formula; symmetry; method; remark; result
HTiV; P4/nmm; r2SCAN; -; "cell volume V 66.12 Å³; number of atoms in the cell 6"
C2NiTh2; I4/mmm; r2SCAN; -; cell volume V (Z = 2) 174.7 Å³
I6Rb2Tc; Fm-3m; r2SCAN+rVV10; -; "cell volume V 1424 Å³; number of formula units Z 4; volume per atom 39.56 Å³"
CoCuNiSn; Pmmm; r2SCAN; -; "cell volume V 51.20 Å³; number of formula units Z 1"
C2Cr2Nb; P-3m1; r2SCAN; -; "cell volume V 55.90 Å³; number of atoms in the cell 5"
Ga2GeNa2S6; Fdd2; vdW-DF2; -; "cell volume V (Z = 8) 2237 Å³; volume per atom 25.42 Å³"
O13Re2Sb4; P-1; r2SCAN+rVV10; -; "cell volume V 591.3 Å³; number of atoms in the cell 38"
In2NAs; P3m1; r2SCAN; -; "cell volume V (Z = 1) 85.94 Å³; volume per atom 21.49 Å³"
CInTiW; P63mc; LDA; -; cell volume V (8 atoms) 111.5 Å³
Cu2PdV; I4/mmm; r2SCAN; -; "cell volume V 203.8 Å³; number of formula units Z 4"
Au2Rb2Te4Th; C2/m; MS0; doubtful: it relaxed to a cell whose proportions differ from the given one's by over 8%; "cell volume V 663.1 Å³; number of atoms in the cell 18"
FeNbRh6; P4/mmm; r2SCAN; -; cell volume V (Z = 1) 112.0 Å³
face-centered cubic elemental lithium; -; r2SCAN+rVV10; -; "cell volume V 81.61 Å³; number of atoms in the cell 4"
Na2HfBr6; R-3; r2SCAN+rVV10; -; cell volume V (hexagonal axes, Z = 3) 800.3 Å³
Bi2Mg2Sr; Fmmm; SCAN+rVV10; -; "cell volume V 605.9 Å³; number of formula units Z 4; volume per atom 30.29 Å³"
Zn5S2SeTe2; Cm; PBEsol; -; cell volume V (20 atoms) 461.8 Å³
ordered Hf0.5Zr0.5C; P4/mmm; revPBE; -; "cell volume V 51.78 Å³; number of atoms in the cell 4"
Ag2AuCa6; Immm; r2SCAN; -; "cell volume V (36 atoms) 1089 Å³; volume per atom 30.24 Å³"
Ca2SrZn3; P4/mmm; r2SCAN+rVV10; -; "cell volume V 153.0 Å³; number of formula units Z 1; volume per atom 25.50 Å³"
K2CuGaP2; Pmma; r2SCAN+rVV10; -; cell volume V (12 atoms) 279.0 Å³
Mg6SiSnGe; Imm2; PBE; -; cell volume V (18 atoms) 417.4 Å³
CN2Ti3; I4/mmm; PET-OMAD-S (machine-learned potential); -; "cell volume V 113.5 Å³; number of formula units Z 2"
LuOsRe2Si2; Amm2; PBEsol; -; "cell volume V 383.3 Å³; number of atoms in the cell 24; volume per atom 15.97 Å³"
AsTeY; P4/nmm; AM05; -; "cell volume V (6 atoms) 145.5 Å³; volume per atom 24.25 Å³"
In2RuY; Cmcm; r2SCAN; -; "cell volume V 348.0 Å³; number of formula units Z 4; volume per atom 21.75 Å³"
ordered HgSe0.5Te0.5; R3m; MACE-MPA-0 (machine-learned potential); -; "cell volume V (hexagonal axes) 409.3 Å³; number of atoms in the cell 12"
Lu2Si2O7 (lutetium disilicate); Fd-3m; PBEsol; -; "cell volume V (88 atoms) 859.1 Å³; volume per atom 9.763 Å³"
NaHTeO4; P21/c; PBE; -; "cell volume V 416.2 Å³; number of formula units Z 4"
Nb2PtS2Se4; C2/m; r2SCAN+rVV10; -; cell volume V (18 atoms) 386.5 Å³
Cd4Mg3S2Se5; R3m; SevenNet-l3i5+D3(BJ) (machine-learned potential); -; cell volume V (hexagonal axes, Z = 3) 875.2 Å³
Ca3Ga6MgO14; R3m; HSE06; -; cell volume V (hexagonal axes, Z = 3) 1091 Å³
B2 caesium iodide; -; PBE+D3; -; "cell volume V 94.90 Å³; number of formula units Z 1"